Calculated properties

With r2SCAN+U, we obtain for K2Mn(SeO3)2 (space group R-3m) an electron density of states mass of 8.7 m_e, an effective density of conduction states at 300 K of 6.5e+20 per cm³, a distance to the next conduction band of its spin of 0.03 eV, a hole mass of 2.3 m_e, a hole density of states mass of 4.9 m_e and an effective density of valence states at 300 K of 2.8e+20 per cm³. With r2SCAN+rVV10 with HSE06 band edges, we obtain for single-layer WSi₂N₄/ZrSiSe (remark: this method failed a lab check: a barrier's change between two contacts, against spectra) an electron barrier of 1.96 eV and a hole barrier of 0.732 eV. With r2SCAN+rVV10, we obtain for the (100) PbTeO₃ surface (space group P4₁) a surface semilocal electron affinity of 2.66 eV and a surface semilocal ionisation energy of 5.77 eV. Calculations on interstitial K in KDyS2 (space group R-3m) (in the growth that favours it most) with r2SCAN+rVV10 with HSE06 band edges yield a formation energy with Fermi level in mid gap of 1.03 eV. Calculations on Sr₄Te₃S (space group Pm3̄m) with r2SCAN yield a formation energy of -2.1 eV per atom. Calculations on C₁₂H₁₁Cl₂N₃Zn (space group P1̄) with r2SCAN+rVV10 shifted to the HSE06 gap yield a calculated onset above band gap of 0.10 eV and an onset of direct absorption at 10 per μm of 2.21 eV. With r2SCAN+rVV10 with HSE06 band edges, we obtain for trigonal MgI₂(0001)/B3 BeTe(110) a valence offset (film less substrate) of -1.28 eV and a conduction offset (film less substrate) of 0.474 eV. Calculations on In₃ZrF₇ (space group P1) with r2SCAN+rVV10 yield an elastic constant (C45) of -1.5 GPa, an elastic constant (C46) of 2.6 GPa and an elastic constant (C56) of 4.6 GPa. Calculations on A15 V₃Ge (-1.5% [001] uniaxial strain) with PBEsol yield a lowest optical phonon at the zone centre (negative if imaginary) of 121.9 cm⁻¹. With r2SCAN+rVV10, we obtain for Ba₃TaAs₃O (space group Pnma) (evaluated at temperature T = 600 K) a cubic forces at classical thermal displacements percent of harmonic of 25, a four phonon percent of heat carrying phonons scattering of 10 and a tunnelling percent of conductivity of 15. With r2SCAN, we obtain for Sc4SeS3 (space group Cmmm) an electron phonon coupling lambda of 0.53, a three lowest branches share of lambda of 23 %, a superconducting temperature of 1.9 K, a superconducting temperature anisotropic of 2.3 K, a superconducting temperature by McMillan's formula of 2.1 K and a superconducting temperature by Allen and Dynes formula of 2.1 K. With HSEsol, we obtain for InGa₂AlO₆ (space group C2/c) a formation energy of -2.2 eV per atom.